| Formula | Space group | Case | Functional | Wavenumber of the lowest-lying optical phonon at the Brillouin zone centre (negative if imaginary) [cm⁻¹] |
|---|---|---|---|---|
| Ni4Au | R-3m | at 8 GPa | CHGNet 0.3.0 (machine-learned potential) | 21.94 |
| Ta3W2Mo | P4/mmm | - | EAM (force field) | 79.56 |